{"formula": "Mg3S2Se", "sg": "#71", "case": "substitutional N impurity at the Se site (N_Se), defect formation energy minimized over growth conditions", "xc": "r²SCAN with HSE06 band edges", "remark": "further charges may be stable", "defect formation energy of the 0 charge state for EF at the valence band edge [eV]": 2.27, "defect formation energy of the -1 charge state for EF at the valence band edge [eV]": 2.87}
{"formula": "Li8N2Te", "sg": "#109", "case": "substitutional vanadium impurity at the Li site, Wyckoff position 8b at (0, 0.15, 0.18), most favourable chemical potential limit for the defect", "xc": "r²SCAN with HSE06 band edges", "defect formation energy of the -2 charge state for EF at the valence band edge [eV]": 12.62, "defect formation energy of the -3 charge state for EF at the valence band edge [eV]": 16.34}
{"formula": "BaCaO2", "sg": "Pnma", "case": "O vacancy, site 4c at 0.16 0.25 0.75, in the growth that favours it most", "xc": "r²SCAN with HSE06 band edges", "remark": "further charges may be stable", "defect formation energy of the +2 charge state for EF at the valence band edge [eV]": -4.84, "defect formation energy of the +1 charge state for EF at the valence band edge [eV]": -2.50, "defect formation energy of the 0 charge state for EF at the valence band edge [eV]": 1.16}
{"formula": "MgSn5Te6", "sg": "#12", "case": "vacant Sn site (Va_Sn), lattice site 4h, frac. coords 0 0.17 0.5, in the growth limit where the defect forms most readily", "xc": "r²SCAN+rVV10 with HSE06 band edges", "remark": "Its formation energy is below zero at every Fermi level, so either the crystal takes up this defect in bulk, or a competing phase that would limit it isn't listed", "defect formation energy of the 0 charge state for EF at the valence band edge [eV]": -0.63, "defect formation energy of the -1 charge state for EF at the valence band edge [eV]": -0.63, "defect formation energy of the -2 charge state for EF at the valence band edge [eV]": -0.63}
{"formula": "AgMg2GaTe4", "sg": "I-42m", "case": "Si on Ga's site, in the growth that favours it most", "xc": "r²SCAN+rVV10 with HSE06 band edges", "defect formation energy of the +1 charge state for EF at the valence band edge [eV]": -0.41, "defect formation energy of the 0 charge state for EF at the valence band edge [eV]": 1.17, "defect formation energy of the -1 charge state for EF at the valence band edge [eV]": 2.89}